Simulation summary

[SCAN+rVV10] InSb-I: volume of the unit cell = 275.6 Å³, number of formula units Z = 4, volume per atom = 34.45 Å³
[SevenNet-l3i5 (machine-learned potential)] SrCo2Ge2 (I4/mmm, no. 139): cell volume = 178.6 Å³, number of formula units Z = 2, volume per atom = 17.86 Å³
[DFT (r2SCAN)] ZrRuSi (P-62m, no. 189): unit cell volume = 142.8 Å³, number of atoms in the cell = 9
[DFT (r2SCAN)] CdGe2Te3 (P-3m1, no. 164): unit cell volume = 163.1 Å³, number of formula units Z = 1
[DFT (r2SCAN)] Fe3Co9Al4 (Pm-3m, no. 221): unit cell volume = 182.4 Å³, number of atoms in the cell = 16, volume per atom = 11.40 Å³
[DFT (r2SCAN)] MgZn4O5 (I-4m2, no. 119): conventional cell volume = 237.0 Å³, number of formula units Z = 2
[DFT (r2SCAN)] Zr6Rh2Pd (I4/mcm): unit cell volume (Z = 4) = 715.3 Å³
[r²SCANh] BiFeSiO5 (Cc, no. 9): volume of the unit cell = 379.5 Å³, number of formula units Z = 4
[DFT (r2SCAN)] CaMg2 (P63/mmc, no. 194): unit cell volume = 337.6 Å³, number of formula units Z = 4
[hybrid DFT (HSE06)] InGa3P3Sb (R3m, no. 160): conventional cell volume (hexagonal axes) = 569.9 Å³, number of formula units Z = 3
[RPBE] BaTm2CuO5 (Pnma): conventional cell volume = 504.4 Å³, number of formula units Z = 4
[DFT (PBEsol)] VZn3 (Pm-3m): unit-cell volume = 53.39 Å³, number of atoms in the cell = 4
[HSE06+D3(BJ)] ZrVS4 (Cm): unit cell volume = 225.1 Å³, number of formula units Z = 2
[r²SCAN+rVV10] Cs3Rb2TlCl6 (C2/m, no. 12): unit cell volume = 901.0 Å³, number of atoms in the cell = 24
[DFT (r2SCAN)] Ta2MoSi2 (P4/mbm, no. 127): volume of the conventional unit cell = 151.8 Å³, number of formula units Z = 2, volume per atom = 15.18 Å³
[SevenNet-0 (machine-learned potential)] AuSnIn2 (Pm): conventional cell volume = 102.3 Å³, number of atoms in the cell = 4, volume per atom = 25.57 Å³
[DFT (r2SCAN)] BaSrAg2P2 (P-3m1): cell volume (6 atoms) = 148.2 Å³, volume per atom = 24.69 Å³
[DFT (r2SCAN)] Ag2PdSe2 (Immm, no. 71): unit-cell volume (Z = 2) = 197.5 Å³
[DFT (PBE)] Er4FeGa12 (Im-3m, no. 229): conventional cell volume = 625.6 Å³, number of formula units Z = 2
[DFT (PBEsol)] SiO2 (C2/m): cell volume V = 148.4 Å³, number of formula units Z = 6
[MACE-MPA-0 (machine-learned potential)] MgZnSi2N4 (Pc): unit cell volume = 171.9 Å³, number of atoms in the cell = 16, volume per atom = 10.74 Å³
[TM] LaAu4Al3 (P4/mmm, no. 123): unit cell volume (Z = 1) = 156.5 Å³
[DFT (r2SCAN)] Si7C6 (P2221, no. 17): cell volume (26 atoms) = 290.2 Å³, volume per atom = 11.16 Å³
[OFR2] Co (Fm-3m, no. 225): cell volume V (4 atoms) = 41.52 Å³